DFT results

compound & symmetry & method & result \\
\hline
Al₄Cu₂MoNb & #115 & PET-OMat-S (machine-learned potential) & unit cell volume 118.6 Å³; number of formula units Z 1; volume per atom 14.83 Å³ \\
Pt₆MoCr & #187 & GGA-PBEsol & unit cell volume 118.0 Å³; number of formula units Z 1; volume per atom 14.75 Å³ \\
GaBAsP & #160 & r2SCAN+rVV10 & unit cell volume (hexagonal axes, Z = 3) 201.8 Å³ \\
AgCsTe & #129 & GGA-PBEsol & unit cell volume (6 atoms) 203.3 Å³ \\